| Compound | Space group | Case | Theory | Remark | Result | experiment |
|---|---|---|---|---|---|---|
| Co$_{2}$La$_{2}$Ge$_{2}$N | C2/m | (010) surface plane, 7.9 Å thick film | HSE06 hybrid DFT | - | calculated band gap 0.00 eV | - |
| BaGeTeO6 | P-6c2 | Sb on Te's site | r2SCAN with HSE06 band edges | further charges may be stable | zero phonon line (electron capture at charge 0) 3.17 eV; relaxation energy (electron capture at charge 0) 1.56 eV; mean phonon energy (electron capture at charge 0) 62 meV; lower bound on the Huang Rhys factor (electron capture at charge 0) 24.9; classical barrier to nonradiative capture (electron capture at charge 0) 0.42 eV; emission peak if radiative (electron capture at charge 0) 1.61 eV | - |
| 87R-SiC | - | - | r2SCAN meta-GGA | - | bulk over shear modulus 1.12; longitudinal sound speed 12.4 km/s; transverse sound speed 7.93 km/s; mean sound speed 8.72 km/s; Debye temperature 1191 K; minimum lattice thermal conductivity 3.3 W/(m K) | SiC (3C, F-43m): Debye temperature = 1200 K (300 K); SiC (phase not stated): longitudinal speed of sound = 11.94 km/s (ceramic, sintered, 3.16 g/cm3), transverse speed of sound = 7750 m/s (ceramic, ultrasonic pulse-echo) |
| HfMnGa5 | P4/mmm | - | r2SCAN meta-GGA | - | field gradient Vzz (Hf) -9.39 ×10²¹ V/m²; field gradient's asymmetry (Hf) 0.00; quadrupole coupling size (Hf) 765 MHz; highest NQR line (Hf) 164 MHz; field gradient Vzz (Mn) 2.07 ×10²¹ V/m²; field gradient's asymmetry (Mn) 0.00 | - |
| BiPm$_{2}$Cs$_{3}$S$_{6}$ | C2/m | - | r2SCAN+rVV10 | 4f levels left out | energy above hull 0.0 meV/atom; density 4.98 g/cm³; formation energy with spin-orbit coupling -1.718 eV/atom | - |
| AcCl$_{3}$ | P6$_{3}$/m | Ac self-interstitial (Ac$_\text{i}$) | r2SCAN+rVV10 with HSE06 band edges | - | zero phonon line (hole capture at charge +2) 5.07 eV; relaxation energy (hole capture at charge +2) 0.58 eV; mean phonon energy (hole capture at charge +2) 22 meV; lower bound on the Huang Rhys factor (hole capture at charge +2) 25.8; classical barrier to nonradiative capture (hole capture at charge +2) 8.74 eV; emission peak if radiative (hole capture at charge +2) 4.49 eV | - |
| Ta$_{4}$Li$_{2}$O$_{11}$ | R$\bar{3}$c | - | r2SCAN meta-GGA | - | elastic constant (C11) 235 GPa; elastic constant (C12) 195 GPa; elastic constant (C13) 92.4 GPa; elastic constant (C33) 302 GPa; elastic constant (C44) 95.4 GPa; elastic constant (C14) -9.6 GPa | - |
| Ir(001) on Pt2Si(101) (ThH2 structure) | - | - | r2SCAN+rVV10 | - | work of separation 3.72 J/m²; work of adhesion (at most twice the metal's surface energy) 3.72 J/m²; contact angle 87 degrees; spacing 1.61 Å | - |